First-principles data

We ran HSE06 on the copper zinc oxide Cu2ZnO4 [I41/amd] and found that its calculated smallest direct band-gap energy Eg,dir is 2.39 eV and its calculated band gap with SOC is 2.27 eV.
We ran r2SCAN+rVV10 on (SiO2)0.69(CaO)0.31 glass (remark: a learned potential made the glass) and found that its Cahill–Pohl κ_min at 300 K is 1.0 W/(m·K), its high-temperature amorphous limit of thermal conductivity (Cahill–Pohl) is 1.1 W/(m·K), its longitudinal elastic wave speed is 5.68 km/s and its shear sound velocity is 3.26 km/s.
When MnIn(BF4)F2 [C2] is calculated with r2SCAN+U, the energy above hull (E_hull) is 120 meV/atom and the ρ is 3.06 g cm⁻³.
We ran r2SCAN+rVV10 on hafnium disulfide (HfS2) [R-3m] (300 K) and found that its cubic anharmonicity of the forces at classical thermal amplitudes as a percentage of the harmonic term is 17, its four-phonon scattering as a percentage of all scattering of heat-carrying phonons is 7 and its tunnelling contribution as a percentage of thermal conductivity is 1.